First-principles data

Formula  Space group  System  Theory  Remark  Result  lab value
LiPd4In  F-43m, No. 216  -  r²SCAN  -  calculated density 8.948 g cm⁻³; average nearest-neighbor distance 2.768 Å; unit cell dimension a 7.407 Å; average nearest-neighbor distance around Pd (CN = 6) 2.619 Å  -
amorphous 76.5TiO2-23.5Bi2O3 (mol%)  -  -  r2SCAN+rVV10  a learned potential made the glass  mass density (ρ) 6.13 g cm⁻³  -
NaCu11(PO4)4  Cm, No. 8  no spin  r2SCANh  -  calculated density 4.89 g cm⁻³  -
AlTiNbO6  P42nm, No. 102  -  r²SCAN  -  calculated density 4.72 g cm⁻³; E_compound − E_competing phases 36 meV per atom; cohesive energy per atom 6.66 eV/atom  -
NaLiZnSe2  P3m1, No. 156  -  r²SCAN  -  calculated density 4.02 g cm⁻³  -
U3Pt3Sb4  I-43d, No. 220  -  r²SCAN  -  calculated density 12.68 g cm⁻³; E_compound − E_competing phases -113 meV per atom; cohesive energy per atom 5.24 eV/atom  -
Th2SnGeTe2  P4/nmm  -  r²SCAN  -  calculated density 8.76 g cm⁻³; E_compound − E_competing phases 25 meV per atom; cohesive energy per atom 5.04 eV/atom; density of states at the Fermi energy 0.21 per eV per atom  -
V2FeGa  Ama2, No. 40  -  r²SCAN  -  calculated density 7.35 g cm⁻³  -
BaGaBi  P3m1, No. 156  -  r²SCAN  -  calculated density 6.76 g cm⁻³; E_compound − E_competing phases 57 meV per atom; cohesive energy per atom 3.12 eV/atom  -
lithium molybdate  I-42d, No. 122  -  r²SCAN  -  calculated density 3.31 g cm⁻³; E_compound − E_competing phases 16 meV per atom; cohesive energy per atom 5.18 eV/atom  Li2MoO4 (R-3): density = 3.03 g/cm³ (single crystal)
InSbF6  R-3  -  r2SCAN+rVV10  -  calculated density 4.79 g cm⁻³; E_compound − E_competing phases 101 meV per atom; cohesive energy per atom 3.92 eV/atom  -
amorphous 44.4B2O3-38.7SiO2-16.9Y2O3 (mol%)  -  -  r2SCAN+rVV10  a learned potential made the glass  mass density (ρ) 2.972 g cm⁻³; modulus of elasticity 68.795 GPa; average coordination number of the cations 4.088; average bond length d_avg 1.771 Å; energy of formation ΔEf -2.928 eV/atom  -
Nd4SmTbTa2N8  C2  -  r²SCAN  -  calculated density 9.74 g cm⁻³; E_compound − E_competing phases 38 meV per atom; density of states at the Fermi energy 0.22 per eV per atom  -
AuVSe3  Pm, No. 6  -  r2SCAN+rVV10  -  calculated density 6.67 g cm⁻³; E_compound − E_competing phases 60 meV per atom; cohesive energy per atom 3.86 eV/atom  -
K2PbCl4  Pbam  -  r2SCAN+rVV10  -  calculated density 3.32 g cm⁻³; E_compound − E_competing phases 14 meV per atom; cohesive energy per atom 3.39 eV/atom  -
Ba4Be4Si19  I-43m, No. 217  -  r²SCAN  -  calculated density 3.55 g cm⁻³; E_compound − E_competing phases 27 meV per atom; cohesive energy per atom 4.34 eV/atom  -